Calculated properties

According to r2SCAN+rVV10, fangite (Tl3AsS4) has an energy offset between the first and second valence bands of 0.00 eV.

At the r2SCAN+rVV10 level, C11H19NO4 (space group P1, triclinic) shows an energy offset between the first and second valence bands of 0.56 eV.